Simulation summary

TaW2B2 (space group P4/mbm) was studied in r²SCAN, where its magnetic moment equals 0.00 μB/formula unit.